{"formula": "Pt₂AuZn₆", "sg": "Immm, #71", "xc": "r2SCAN meta-GGA", "interband ε2 (3 eV)": 7.7, "interband ε2 (5 eV)": 4.1}
{"formula": "YCu₂As₂O₄Te₂", "sg": "C2/m, #12", "xc": "r2SCAN meta-GGA", "interband ε2 (0.5 eV)": 6.2, "interband ε2 (0.75 eV)": 7.3, "interband ε2 (1 eV)": 6.9, "interband ε2 (1.25 eV)": 2.3, "interband ε2 (1.5 eV)": 2.3, "interband ε2 (2 eV)": 5.9}
{"formula": "MgZrPt₆", "sg": "P4/mmm, #123", "xc": "r2SCAN meta-GGA", "interband ε2 (0.5 eV)": 24, "interband ε2 (0.75 eV)": 31, "interband ε2 (1 eV)": 33, "interband ε2 (1.25 eV)": 29, "interband ε2 (1.5 eV)": 28, "interband ε2 (2 eV)": 28}
{"formula": "Ca₄Ag₃Si", "sg": "R-3m, #166", "xc": "r2SCAN meta-GGA", "interband ε2 (3 eV)": 8.3, "interband ε2 (5 eV)": 4.7}
{"formula": "CaAlGe", "sg": "P-6m2, #187", "xc": "r2SCAN meta-GGA", "interband ε2 (0.5 eV)": 11, "interband ε2 (0.75 eV)": 23, "interband ε2 (1 eV)": 17, "interband ε2 (1.25 eV)": 8.6, "interband ε2 (1.5 eV)": 12, "interband ε2 (2 eV)": 13}
{"formula": "Sr2Sn3Ge", "sg": "Pmm2", "xc": "r2SCAN meta-GGA", "interband ε2 (3 eV)": 10, "interband ε2 (5 eV)": 5.6}
{"formula": "SrCa₆Mg₆", "sg": "Immm, #71", "xc": "r2SCAN meta-GGA", "interband ε2 (0.5 eV)": 78, "interband ε2 (0.75 eV)": 30, "interband ε2 (1 eV)": 18, "interband ε2 (1.25 eV)": 12, "interband ε2 (1.5 eV)": 7.0, "interband ε2 (2 eV)": 4.3}
{"formula": "dinickel nitride", "sg": "P4/mmm, #123", "xc": "r2SCAN meta-GGA", "interband ε2 (3 eV)": 13, "interband ε2 (5 eV)": 5.7}
{"formula": "TaV₄W₃", "sg": "Pmmm, #47", "xc": "r2SCAN meta-GGA", "interband ε2 (0.5 eV)": 70, "interband ε2 (0.75 eV)": 24, "interband ε2 (1 eV)": 20, "interband ε2 (1.25 eV)": 21, "interband ε2 (1.5 eV)": 20, "interband ε2 (2 eV)": 24}
{"formula": "NdMg₅Ni", "sg": "Cmcm, #63", "xc": "r2SCAN meta-GGA", "interband ε2 (3 eV)": 9.8, "interband ε2 (5 eV)": 2.8}
{"formula": "MgGa₄Al", "sg": "P-6m2, #187", "xc": "r2SCAN meta-GGA", "interband ε2 (0.5 eV)": 50, "interband ε2 (0.75 eV)": 78, "interband ε2 (1 eV)": 71, "interband ε2 (1.25 eV)": 77, "interband ε2 (1.5 eV)": 67, "interband ε2 (2 eV)": 45}
{"formula": "LiHoSn", "sg": "P6₃mc, #186", "xc": "r2SCAN meta-GGA", "interband ε2 (0.5 eV)": 15, "interband ε2 (0.75 eV)": 10, "interband ε2 (1 eV)": 15, "interband ε2 (1.25 eV)": 16, "interband ε2 (1.5 eV)": 19, "interband ε2 (2 eV)": 23}
{"formula": "LaNiCu₁₁", "sg": "C2/m, #12", "xc": "r2SCAN meta-GGA", "interband ε2 (0.5 eV)": 113, "interband ε2 (0.75 eV)": 70, "interband ε2 (1 eV)": 45, "interband ε2 (1.25 eV)": 36, "interband ε2 (1.5 eV)": 28, "interband ε2 (2 eV)": 17}
{"formula": "SrAg6Sb2", "sg": "P4/mmm", "xc": "r2SCAN meta-GGA", "interband ε2 (0.5 eV)": 17, "interband ε2 (0.75 eV)": 17, "interband ε2 (1 eV)": 23, "interband ε2 (1.25 eV)": 24, "interband ε2 (1.5 eV)": 16, "interband ε2 (2 eV)": 7.7}
{"formula": "SrZn₂In₃", "sg": "C2/m, #12", "xc": "r2SCAN meta-GGA", "interband ε2 (3 eV)": 14, "interband ε2 (5 eV)": 3.0}
{"formula": "BaRhIrSi₂", "sg": "I-4m2, #119", "xc": "r2SCAN meta-GGA", "interband ε2 (3 eV)": 9.7, "interband ε2 (5 eV)": 5.5}
{"formula": "CeAl2", "sg": "Fd-3m", "xc": "r2SCAN meta-GGA", "interband ε2 (0.5 eV)": 81, "interband ε2 (0.75 eV)": 71, "interband ε2 (1 eV)": 48, "interband ε2 (1.25 eV)": 41, "interband ε2 (1.5 eV)": 25, "interband ε2 (2 eV)": 21}
{"formula": "Hf₂Rh₂Cu₂InAl", "sg": "P-4m2, #115", "xc": "r2SCAN meta-GGA", "interband ε2 (3 eV)": 16, "interband ε2 (5 eV)": 15}
{"formula": "MnRh₅Ga₄", "sg": "P4/mmm, #123", "xc": "r2SCAN meta-GGA", "interband ε2 (3 eV)": 12, "interband ε2 (5 eV)": 6.3}
{"formula": "CaFeBN", "sg": "P4/nmm, #129", "xc": "r2SCAN meta-GGA", "interband ε2 (3 eV)": 8.5, "interband ε2 (5 eV)": 4.1}
{"formula": "MgIrPtB", "sg": "Amm2", "xc": "r2SCAN meta-GGA", "interband ε2 (3 eV)": 13, "interband ε2 (5 eV)": 8.4}
{"formula": "Ba₃Mg₂Ag₄", "sg": "C2/m, #12", "xc": "r2SCAN meta-GGA", "interband ε2 (3 eV)": 4.1, "interband ε2 (5 eV)": 3.0}
{"formula": "Sr2Ca6Pd", "sg": "Fm-3m", "xc": "r2SCAN meta-GGA", "interband ε2 (0.5 eV)": 63, "interband ε2 (0.75 eV)": 36, "interband ε2 (1 eV)": 22, "interband ε2 (1.25 eV)": 15, "interband ε2 (1.5 eV)": 11, "interband ε2 (2 eV)": 5.0}
{"formula": "Zr3CBi", "sg": "Cmcm", "xc": "r2SCAN meta-GGA", "interband ε2 (0.5 eV)": 46, "interband ε2 (0.75 eV)": 36, "interband ε2 (1 eV)": 28, "interband ε2 (1.25 eV)": 24, "interband ε2 (1.5 eV)": 23, "interband ε2 (2 eV)": 16}
{"formula": "BiSbAs", "sg": "Cm, #8", "xc": "r²SCAN+rVV10", "interband ε2 (0.5 eV)": 70, "interband ε2 (0.75 eV)": 54, "interband ε2 (1 eV)": 52, "interband ε2 (1.25 eV)": 51, "interband ε2 (1.5 eV)": 49, "interband ε2 (2 eV)": 40}
{"formula": "Y₃IrAg₂", "sg": "Cmmm, #65", "xc": "r2SCAN meta-GGA", "interband ε2 (3 eV)": 7.8, "interband ε2 (5 eV)": 9.6}
{"formula": "Ta₂NbMoB₄", "sg": "Amm2, #38", "xc": "r2SCAN meta-GGA", "interband ε2 (3 eV)": 14, "interband ε2 (5 eV)": 14}
{"formula": "YZn5", "sg": "P6/mmm", "xc": "r2SCAN meta-GGA", "interband ε2 (3 eV)": 19, "interband ε2 (5 eV)": 7.6}
{"formula": "YNb₂Pd₉", "sg": "I4/mmm, #139", "xc": "r2SCAN meta-GGA", "interband ε2 (3 eV)": 24, "interband ε2 (5 eV)": 8.4}
{"formula": "Ti₂Zn", "sg": "Cmcm, #63", "xc": "r2SCAN meta-GGA", "interband ε2 (3 eV)": 16, "interband ε2 (5 eV)": 6.7}
{"formula": "Au6Zn12Sn", "sg": "R-3m", "xc": "r2SCAN meta-GGA", "interband ε2 (0.5 eV)": 133, "interband ε2 (0.75 eV)": 97, "interband ε2 (1 eV)": 68, "interband ε2 (1.25 eV)": 51, "interband ε2 (1.5 eV)": 37, "interband ε2 (2 eV)": 23}
{"formula": "Ca₃Au₃Zn₂", "sg": "Cmcm, #63", "xc": "r2SCAN meta-GGA", "interband ε2 (3 eV)": 4.9, "interband ε2 (5 eV)": 5.0}